Calculated properties

crystal & symmetry & method & result \\
\hline
ferroelectric orthorhombic zirconium oxide & - & DFT (LDA) & volume of the conventional unit cell 132.4 Å³; number of atoms in the cell 12 \\
LaRuSi & P4/nmm, #129 & r2SCAN+rVV10 & volume of the conventional unit cell 127.5 Å³; number of atoms in the cell 6; volume per atom 21.25 Å³ \\
Rh(BF4)F2 & I4/mcm, #140 & DFT-r2SCAN & volume of the conventional unit cell (32 atoms) 397.4 Å³; volume per atom 12.42 Å³ \\
zirconium titanate & P-42_1m, #113 & DFT-PBE & volume of the conventional unit cell 142.4 Å³; number of atoms in the cell 12; volume per atom 11.87 Å³ \\
Ca2Cu4Al5 & Fmmm, #69 & DFT-r2SCAN & volume of the conventional unit cell (Z = 4) 781.9 Å³; volume per atom 17.77 Å³ \\
MgSn3 & Pm-3m, #221 & SCAN & volume of the conventional unit cell (Z = 1) 100.9 Å³ \\
Ba2CuSn3 & Fmmm & DFT-r2SCAN & volume of the conventional unit cell 1574 Å³; number of atoms in the cell 48 \\
TiNi12Zn3 & Im-3m & DFT-r2SCAN & volume of the conventional unit cell (32 atoms) 355.2 Å³ \\